Computed values

| formula | symmetry | system | functional | result |
|---|---|---|---|---|
| BaCrF₅ | P2₁2₁2₁ | (010) facet, F termination above 2 F | r2SCAN+U | out-of-plane displacement of outer fluorine atoms (positive away from the slab centre) -0.19 Å |
| Al₅Sb₃Te₃ | Cm | - | r²SCAN | calculated density 4.34 g/cc; decomposition energy (negative if stable) 23 meV/atom; cohesive energy 3.33 eV/atom |
| cubic cesium tin bromide | - | - | r2SCAN and r2SCAN+rVV10 | optical dielectric constant 6.81; ionic permittivity 54.3; refractive index n 2.61; birefringence 0.000; sub-bandgap reflectance 0.199; optical polarizability 30.3 Å³ per formula unit |
| ZnTi(SO₄)₃ | R3c | - | r²SCAN | mean Bader charge on zinc atoms 1.54 e; mean Bader charge on titanium atoms 2.45 e; mean Bader charge on sulfur atoms 4.14 e; mean Bader charge on oxygen atoms -1.37 e |